Computed values

Cl2 Nb1 Se2, atomically thin sheet, uniaxially strained in-plane by +2%, normal to a shortest lattice vector | DFT (PBEsol) | ionisation energy: 5.2 eV
Ag1 Ga1 Mg2 Se4(100) surface [I-42m, no. 121], film 11.9 angstroms in thickness | DFT (r2SCAN) | surface ionisation energy: 6.1 eV
Ba3 Ca1 O6 Pd1(10-11) surface [R-3c, no. 167], top layer Ba, then O, from the bulk band edges | hybrid DFT (HSE06) | surface ionisation energy: 4.9 eV
PbSnSe2, sheet | vdW-DF3-opt2 (remark: doubtful) | ionisation energy: 5.9 eV